Crystal, Space group, Method, Result
ZrNi2In3, P6/mmm, PET-OMat-S (machine-learned potential), conventional cell volume (Z = 1) 112.8 Å³
ordered Sn₀.₅Ge₀.₅, "R3m, no. 160", GFN1-xTB (tight binding), conventional cell volume (hexagonal axes) 861.9 Å³; number of atoms in the cell 30; volume per atom 28.73 Å³
V2SSe2Te, P3m1, r²SCAN+rVV10, conventional cell volume (6 atoms) 127.3 Å³; volume per atom 21.21 Å³
Pt₃Hf₃Si₂, "Cmcm, no. 63", PBE, conventional cell volume 559.7 Å³; number of atoms in the cell 32; volume per atom 17.49 Å³
SnGe₄C, "P3m1, no. 156", r2SCAN, conventional cell volume 126.7 Å³; number of atoms in the cell 6
Al₃O₄F, "Cmcm, no. 63", PBE0, conventional cell volume (32 atoms) 324.5 Å³
BaSrAg2Se3, Cm, HSE06, conventional cell volume 767.7 Å³; number of atoms in the cell 28
GaScYN₃, "Imm2, no. 44", MACE-MPA-0 (machine-learned potential), conventional cell volume (12 atoms) 145.2 Å³; volume per atom 12.10 Å³
Mn₃Ca₄O₇, "R3̄m, no. 166", r²SCAN+U, conventional cell volume (hexagonal axes) 525.0 Å³; number of atoms in the cell 42; volume per atom 12.50 Å³
TaKF₆, "P6₃/mmc, no. 194", r2SCAN, conventional cell volume (16 atoms) 375.4 Å³
RbCu3S2, P-3m1, PBE, conventional cell volume 158.2 Å³; number of formula units Z 1
Sr2Sc2Se5, C2/c, r2SCAN, conventional cell volume (Z = 4) 1008 Å³